## GdVO4 (space group P4/nbm), -3% uniaxial strain along [110]
MACE-MPA-0+D3(BJ) (machine-learned potential) results
E_strain: 4.811 meV/atom
σ_uniaxial (tensile > 0): -4.188 GPa

## Y₂MnCuC (space group P4/mmm, #123)
DFT (r2SCAN) results
intensity reflection coefficient at 450 nm: 40 %
intensity reflection coefficient at 550 nm: 45 %
intensity reflection coefficient at 633 nm: 40 %
intensity reflection coefficient at 650 nm: 42 %

## NiTa2Te2O10 (space group P-1)
hybrid DFT (HSE06) results
calculated smallest direct band-gap energy Eg,dir: 4.43 eV
calculated band-gap energy (incl. SOC): 4.34 eV

## ordered NiIn₀.₅Ga₂.₅ (space group Immm, #71)
DFT (r2SCAN) results
position of the reflectivity dip: 460 nm
reflectance at the dip: 56 %

## Yb₂PI (space group R-3m, #166)
r2SCAN+rVV10 results
Yb 5d PDOS at EF (states/eV/Yb atom): 0.034
Yb 4f PDOS at EF (states/eV/Yb atom): 1.30
P 3p PDOS at EF (states/eV/P atom): 0.033
I 5p PDOS at EF (states/eV/I atom): 0.012

## Au3Ru on amorphous HfO2
DFT (r2SCAN) results
remark: a learned potential made the glass
work function of the separated electrode: 5.020 eV
ideal work of separation with unrelaxed surfaces: 0.552 J/m²

## monolayer MoSSe (Se side down) on Rh(110)
r2SCAN+rVV10 results
work of separation without relaxation: 1.459 J/m²
interlayer distance: 2.275 Å
work function Φ of the contact: 4.578 eV

## Hf₃V₄O₁₆ (space group I-42d, #122)
r2SCAN+U results
G-modulus: 48 GPa
elastic modulus (E): 128 GPa